Computed values

Formula & Space group & Functional & Long-time d-shell moment in the paramagnet (maximum over sites) [μ_B] & Largest instantaneous d-shell magnetic moment [μ_B] & m*/m_band \\
\hline
NbSi3C4 & P3m1 & PBEsol+DMFT & 0.136 & 1.629 & 1.071 \\